First-principles data

At the r2SCAN+D3(BJ)-ATM level, the (110) face of Ru4MoHf5 [P4/mmm, #123] (9.1 Å film) (remark: doubtful: it includes the strain energy of another functional's geometry) shows a γ_surf of 2.76 J/m².
At the r²SCAN level, the (100) face of Mg2Ge3O8 [C2/m, #12] (Mg termination above 4 O) shows a γ_surf of 0.94 J/m².
At the r²SCAN level, the (130) face of Ni4LaSi [Cmmm, #65] (no spin) shows a γ_surf of 1.74 J/m².
According to HSE, the (100) face of Cu4Ni4Pt [I4/mmm, #139] (15.2 Å film) (remark: doubtful: it includes the strain energy of another functional's geometry) has a γ_surf of -0.09 J/m².
At the r²SCAN level, the (010) face of Ni2CoV3Si3 [Pnma, #62] shows a γ_surf of 2.63 J/m².
At the r2SCAN+rVV10 level, the (310) face of Sn3PbTe4 [Pm-3m, #221] shows a γ_surf of 0.37 J/m².
At the r²SCAN level, the (114) surface of Pt12Ga3Sb [P4/mmm] shows a γ_surf of 1.53 J/m².
According to r²SCAN, the (001) face of TlBH4 [P4_2/nmc, #137] has a γ_surf of 0.10 J/m².
According to r2SCAN+rVV10, the (110) face of Zn2CdSe3 [Cmc2_1, #36] has a γ_surf of 0.48 J/m².
According to r²SCAN, the (130) surface of Ti3SiN [Cmcm] (ending in Si over Ti) has a γ_surf of 1.88 J/m².
According to r²SCAN, the (0001) face of MoTe2 [P-62c, #190] has a γ_surf of 0.03 J/m².
At the r2SCAN+D4+SOC level, the (100) face of Cu2LiCsBr4 [I222, #23] (9.8 Å film) (remark: doubtful: it includes the strain energy of another functional's geometry) shows a γ_surf of 0.27 J/m².
According to r²SCAN, the (10-11) face of Rh4Mg3Sb [R-3m, #166] (a half-occupied layer of Mg termination above Rh, Mg, Rh and Sb) has a γ_surf of 1.90 J/m².
According to r²SCAN, the (100) face of BeSiS3 [P-42m, #111] has a γ_surf of 0.29 J/m².
According to r²SCAN, the (101) face of Ti3CO [C2/c, #15] has a γ_surf of 1.70 J/m².
At the r²SCAN level, the (011) face of AlBa3O4F [Pnma, #62] (F termination above Ba) shows a γ_surf of 0.62 J/m².
According to r²SCAN, the (102) face of LiSiBO4 [Pc, #7] has a γ_surf of 1.03 J/m².
At the r2SCAN+rVV10 level, the (101) face of SnGa4Sb2Se [I-42m, #121] (a half-occupied layer of Sn termination above Ga) shows a γ_surf of 0.79 J/m².
At the r²SCAN level, the (101) face of AlGaCu2Se4 [I-4, #82] shows a γ_surf of 0.45 J/m².
According to r²SCAN, the (100) face of Sn3ScCa4 [I4/mcm, #140] has a γ_surf of 0.91 J/m².
According to r²SCAN, the (310) face of magnesiochromite (Cr2MgO4) (remark: may be polar) has a γ_surf of 2.04 J/m².
At the r²SCAN level, the (112) face of Tc2MoB [Cmcm, #63] shows a γ_surf of 3.18 J/m².
According to r²SCAN, the (110) face of Zn3NiPt [C2/c, #15] (8.2 Å film) has a γ_surf of 1.49 J/m².
At the r²SCAN level, the (331) face of PtTi2 [Fd-3m, #227] shows a γ_surf of 2.19 J/m².